DFT results

1. Ag2S (Pn-3m): CHGNet 0.3.0 (machine-learned potential) unit cell volume 164.1 Å³, number of formula units Z 2, volume per atom 27.35 Å³
2. SnGeO4 (I41/amd): SCAN+rVV10 unit cell volume 272.4 Å³, number of formula units Z 4
3. B32 LiAl: rev-vdW-DF2 volume of the conventional unit cell (16 atoms) 256.8 Å³
4. V6ZnAu (Pm-3): r2SCAN+rVV10 unit-cell volume (Z = 1) 109.2 Å³
5. Zn3BN3 (P4/mmm): OFR2 unit cell volume (7 atoms) 72.48 Å³
6. ZnCdAl2As2O2 (P21): LDA unit cell volume 271.6 Å³, number of atoms in the cell 16
7. CsLuMg6S8 (R-3m): HSE06 volume of the unit cell (hexagonal axes) 1158 Å³, number of atoms in the cell 48
8. Sc2Ru3Ni (R-3m): r2SCAN cell volume V (hexagonal axes) 278.3 Å³, number of formula units Z 3, volume per atom 15.46 Å³
9. h-TiAl2: PBE cell volume (Z = 4) 191.4 Å³
10. Ta2NbC2S (P63/mmc): r2SCAN cell volume (12 atoms) 151.3 Å³
11. HfAl4GeSb (Amm2): r2SCAN unit cell volume 3246 Å³, number of atoms in the cell 154
12. NO2ClF2 (P1): r2SCAN+D4 unit cell volume 98.28 Å³, number of formula units Z 1